Crystal & Symmetry & Method & Result \\
\hline
TiSnF$_6$ & #148 & r2SCAN+rVV10 & volume of the unit cell (hexagonal axes, Z = 3) 352.8 Å³ \\
NiIn$_2$ & #123 & r2SCAN meta-GGA & volume of the unit cell 58.47 Å³; number of formula units Z 1; volume per atom 19.49 Å³ \\
TlAtF$_6$ & #156 & r2SCAN meta-GGA & volume of the unit cell (8 atoms) 167.5 Å³ \\
Ga$_4$GeS$_8$ & #12 & SevenNet-l3i5 (machine-learned potential) & volume of the unit cell 611.6 Å³; number of formula units Z 2; volume per atom 23.52 Å³ \\
Nd(OH)$_2$Cl & #11 & r2SCAN meta-GGA & volume of the unit cell (12 atoms) 152.5 Å³ \\
HfRu2Sb2 & I4/mmm & r2SCAN meta-GGA & volume of the unit cell 197.4 Å³; number of atoms in the cell 10 \\
AlBN$_2$ & #8 & PET-OMat-S (machine-learned potential) & volume of the unit cell 194.4 Å³; number of formula units Z 6 \\
FeAuSi$_2$ & #20 & r2SCAN meta-GGA & volume of the unit cell 234.6 Å³; number of formula units Z 4 \\
Ca₂HfBiO₆ & C2/m & SevenNet-0 (machine-learned potential) & volume of the unit cell 284.3 Å³; number of atoms in the cell 20 \\
Be$_3$ZnO$_4$ & #38 & DFT (PBEsol) & volume of the unit cell 134.6 Å³; number of formula units Z 2 \\
Pb3Ta4O13 & R3m & r2SCAN meta-GGA & volume of the unit cell (hexagonal axes) 889.2 Å³; number of atoms in the cell 60 \\
ordered Ta$_{0.5}$Nb$_{0.5}$Cr$_2$ & #216 & MACE-MPA-0 (machine-learned potential) & volume of the unit cell (24 atoms) 335.9 Å³; volume per atom 13.99 Å³ \\
Si$_6$C$_5$Ge & #156 & rev-vdW-DF2 & volume of the unit cell (12 atoms) 146.9 Å³ \\
Ag$_2$HgGeSeS$_3$ & #31 & r2SCAN meta-GGA & volume of the unit cell 381.6 Å³; number of formula units Z 2; volume per atom 23.85 Å³ \\
NbZr4Zn3 & P4/mmm & DFT (PBEsol) & volume of the unit cell (8 atoms) 146.9 Å³; volume per atom 18.36 Å³ \\
Tl$_2$TeCl$_6$ & #148 & r2SCAN+rVV10 & volume of the unit cell (hexagonal axes) 754.1 Å³; number of formula units Z 3 \\
CaSn$_2$As & #123 & MACE-MPA-0 (machine-learned potential) & volume of the unit cell 101.7 Å³; number of atoms in the cell 4 \\
MgS & F-43m & PET-OMat-S (machine-learned potential) & volume of the unit cell (Z = 4) 184.8 Å³; volume per atom 23.10 Å³ \\
PdGaGe & F-43m & r2SCAN meta-GGA & volume of the unit cell (Z = 4) 211.0 Å³ \\
InMnVF$_6$ & #149 & PET-OMat-S (machine-learned potential) & volume of the unit cell (Z = 1) 159.2 Å³; volume per atom 17.69 Å³ \\
Rb$_2$FeF$_4$ & #139 & r2SCAN+U & volume of the unit cell (Z = 2) 243.5 Å³ \\
Ag$_5$Al$_2$ & #139 & r2SCAN+D3(BJ)-ATM & volume of the unit cell (14 atoms) 229.1 Å³ \\
spinel-type K$_2$Cd(CN)$_4$ & - & r2SCAN meta-GGA & volume of the unit cell 2129 Å³; number of atoms in the cell 88; volume per atom 24.19 Å³ \\
NaMnCrF$_6$ & #102 & DFT (PBE) & volume of the unit cell 235.3 Å³; number of formula units Z 2 \\